First-principles data

Calculations on B interstitial migration in bulk 2H-molybdenum disulfide in P63/mmc (singly positive) with DFT-HSE06 yield a barrier to migration along the (0 0 1) plane of 0.52 eV.